First-principles data

Compound	Symmetry	Case	Functional	Result
cubic Zr-Nb-Al compound ZrNbAl4	F-43m, #216	Sc_Zr, 1/4 substitution	OFR2	density of states within about 0.4 eV of the Fermi level 0.380 states/eV per atom
Ta5Al	Cmmm	-	r²SCAN	density of states within about 0.4 eV of the Fermi level 0.920 states/eV per atom
orthorhombic Ti-W-Rh compound Ti6W5Rh	Immm, #71	-	MS0	density of states within about 0.4 eV of the Fermi level 1.191 states/eV per atom
Y3Fe2Co6Ni	R-3m	-	GGA-PBEsol	density of states within about 0.4 eV of the Fermi level 1.282 states/eV per atom; spin polarisation near the Fermi level -43.61 %; largest spin moment on one atom 2.329 μB
monoclinic Sc-Pd-Cu compound Sc8PdCu2	C2/m, #12	-	SG4	density of states within about 0.4 eV of the Fermi level 1.002 states/eV per atom
β-Sn	I41/amd	-	r²SCAN	density of states within about 0.4 eV of the Fermi level 0.471 states/eV per atom
tetragonal Pd3Ni3GeSi5	P4mm, #99	ε_[110] = -1.2%, uniaxial	r2SCAN+rVV10	density of states within about 0.4 eV of the Fermi level 0.277 states/eV per atom; energy relative to the unstrained cell 1.509 meV/atom; uniaxial stress, positive in tension -3.085 GPa
trigonal FeCoRuGe (iron cobalt ruthenium germanide)	P3m1, #156	ordered P3m1 structure with 33% unlike-atom pairs	HSE	density of states within about 0.4 eV of the Fermi level 0.212 states/eV per atom; spin polarisation near the Fermi level 57.64 %; largest spin moment on one atom 3.449 μB